Calculated properties

compound  symmetry  method  result
Tl2ZrSeS2  P21/m  HSE06+D3  volume of the unit cell 301.1 Å³; number of atoms in the cell 12; volume per atom 25.09 Å³
NH4Se2Cl3  P-1, no. 2  r2SCAN+D4  unit cell volume 367.6 Å³; number of formula units Z 2
Nb4Mo3Ni  Pmmm, no. 47  DFT (PBEsol)  unit-cell volume (Z = 1) 126.4 Å³
VCo4Ni3Si4  Pm, no. 6  DFT (PBEsol)  unit cell volume (Z = 1) 128.7 Å³
Bi2GeO5  Cmc21, no. 36  hybrid DFT (HSE06)  unit-cell volume (Z = 4) 475.8 Å³; volume per atom 14.87 Å³
BaGeTeO6  P312, no. 149  DFT (r2SCAN)  unit cell volume (Z = 1) 132.3 Å³
In2B3  Fm-3  DFT (r2SCAN)  conventional cell volume 1469 Å³; number of formula units Z 16; volume per atom 18.36 Å³
La2BiHfO4  P4/mmm  DFT (r2SCAN)  cell volume (8 atoms) 144.6 Å³
K2MgI4  I4/mmm, no. 139  DFT (r2SCAN)  cell volume (14 atoms) 591.3 Å³
CaGd2O4  Cmcm, no. 63  DFT (r2SCAN)  cell volume 411.0 Å³; number of formula units Z 4
V4MoSn  Cmmm, no. 65  DFT (r2SCAN)  unit cell volume 179.2 Å³; number of atoms in the cell 12
AgInGeTe2S2  C2, no. 5  PET-OMat-S (machine-learned potential)  cell volume 421.9 Å³; number of atoms in the cell 14; volume per atom 30.14 Å³